* V5Si3 (space group I4/mcm): r²SCAN0 spin moment of V 0.00 μB
* corundum-type V2O3 (space group R-3c): rev-vdW-DF2 spin moment of V 1.06 μB; vs lab value: ordered moment 1.2 μB (for V)